First-principles data

LiV2O4 (Fd-3m), j: 0.32, double counting: following, kelvin: 600 by PBEsol+DMFT at 600 K with J = 0.32 eV, paramagnetic => paramagnetic DMFT band gap 0.0 eV, DMFT quasiparticle mass enhancement m*/m_b 3.3, DMFT Sommerfeld coefficient C_el/T per formula unit 124.6 mJ/(mol K²), largest PM-state long-lived site magnetic moment along one axis calculated with DMFT 1.0 μB, highest DMFT-calculated instantaneous local moment along the quantization axis 1.65 μB [expt.: LiV2O4 (spinel, Fd-3m): Sommerfeld coefficient 399 mJ/(mol K²) (approximate, low temperature)]